DFT results

Compound & Symmetry & Functional & Remark & Result \\
\hline
Pb$_3$Sb$_2$Te$_6$ & P2/m, monoclinic & r2SCAN+rVV10 & - & unit cell volume (11 atoms) 390.9 Å³ \\
LiTaSe$_2$ (lithium tantalum selenide) & P$\bar{6}$m2, hexagonal & SCAN+rVV10 & - & unit cell volume (Z = 1) 72.99 Å³; volume per atom 18.25 Å³ \\
trigonal Bi$_2$Mg$_3$ & - & DFT-PBEsol & - & unit cell volume 137.7 Å³; number of formula units Z 1 \\
K2CuVSe4 & Fddd & r2SCAN+rVV10 & - & unit cell volume (64 atoms) 1709 Å³; volume per atom 26.70 Å³ \\
Sr2Ir2AlSi & P4mm & DFT (LDA) & - & unit cell volume (6 atoms) 131.5 Å³ \\
Mn$_2$Cr$_3$GaS$_8$ (manganese chromium gallium sulfide) & R$\bar{3}$m, rhombohedral & DFT-PBEsol & not the ground state & unit cell volume (hexagonal axes, 42 atoms) 750.4 Å³; volume per atom 17.87 Å³ \\
Pt$_7$SnGe$_2$ (platinum tin germanide) & I4/mmm, tetragonal & DFT-r2SCAN & - & unit cell volume 328.6 Å³; number of formula units Z 2 \\
Ni2In-type SnMg$_2$ & P6$_3$/mmc, hexagonal & DFT-r2SCAN & - & unit cell volume (6 atoms) 141.4 Å³ \\
intermetallic La$_4$Pb$_3$ & I$\bar{4}$3d, cubic & r2SCAN+rVV10 & - & unit cell volume 961.2 Å³; number of atoms in the cell 28 \\
intermetallic Mo$_4$PtNi$_3$ & P4/mmm, tetragonal & DFT-PBEsol & - & unit cell volume 106.4 Å³; number of atoms in the cell 8; volume per atom 13.30 Å³ \\
Cd2Sn2HgTe5 & P-1 & PET-OMAD-S (machine-learned potential) & - & unit cell volume (10 atoms) 283.4 Å³ \\
CaNi$_2$Si$_2$ (calcium nickel silicide) & I4/mmm, tetragonal & DFT (LDA) & - & unit cell volume 144.5 Å³; number of atoms in the cell 10 \\
ScAlN$_2$ (scandium aluminum nitride) & P2/m, monoclinic & DFT (LDA) & - & unit cell volume 114.5 Å³; number of formula units Z 3 \\
NH$_6$Mg$_3$AlSi$_3$O$_{12}$ & P2$_1$, monoclinic & DFT-HSE06 & - & unit cell volume (Z = 2) 520.0 Å³; volume per atom 10.00 Å³ \\
Sb$_4$Se$_4$TeS & P2/m, monoclinic & rev-vdW-DF2 & - & unit cell volume 282.3 Å³; number of formula units Z 1 \\
B3 ZnO & - & DFT-PBE & - & unit cell volume (8 atoms) 98.53 Å³ \\